crystal & space group & system & method & remark & result \\
\hline
Ca4SiN4 & P21/c & holes & r2SCAN + spin-orbit coupling & The holes are so heavy that they may hop rather than move in bands, which the calculation assumes & S at carrier concentration 1e+18 cm⁻³ and T = 600 K 763 μV/K; S at carrier concentration 1e+19 cm⁻³ and T = 600 K 565 μV/K; S at carrier concentration 1e+20 cm⁻³ and T = 600 K 367 μV/K; S at carrier concentration 1e+21 cm⁻³ and T = 600 K 172 μV/K \\
Ca6Te5Se & C2/m, no. 12 & holes & r2SCAN + spin-orbit coupling & - & S at carrier concentration 1e+18 cm⁻³ and T = 600 K 548 μV/K; S at carrier concentration 1e+19 cm⁻³ and T = 600 K 351 μV/K; S at carrier concentration 1e+20 cm⁻³ and T = 600 K 168 μV/K; S at carrier concentration 1e+21 cm⁻³ and T = 600 K 50 μV/K \\
Nb2NiSe2S4 & C2/m, no. 12 & conduction-band electrons & r2SCAN + spin-orbit coupling & The undoped crystal's own electrons and holes change the coefficient by 10 μV/K or more up to 10²¹ per cm³ at 300 K, up to 10²¹ at 600 K and up to 10²¹ at 900 K, and the second set's often at heavier doping and lower temperature too. Those values hang on the overlap, and on giving electrons and holes the same relaxation time. r2SCAN can close a real gap. HSE06 gives these bands no gap & S at carrier concentration 1e+18 cm⁻³ and T = 600 K -12 μV/K; S at carrier concentration 1e+19 cm⁻³ and T = 600 K -12 μV/K; S at carrier concentration 1e+20 cm⁻³ and T = 600 K -11 μV/K; S at carrier concentration 1e+21 cm⁻³ and T = 600 K -2 μV/K \\
trigonal GeSb4Te7 & - & conduction-band electrons & HSE06 + spin-orbit coupling & - & S at carrier concentration 1e+19 cm⁻³ and T = 600 K -184 μV/K; S at carrier concentration 1e+20 cm⁻³ and T = 600 K -101 μV/K \\